With r2SCAN, we obtain for AuSb2P [#25] an energy above hull (E_hull) of 101 meV atom⁻¹, an energy of cohesion of 2.96 eV/atom, a total DOS at the Fermi energy of 0.29 per eV per atom, an unenhanced Sommerfeld coefficient γ of 2.68 mJ/(mol K²), a mass per unit volume of 8.49 g/cm3 and a formation energy per atom including spin-orbit coupling of 0.017 eV/atom.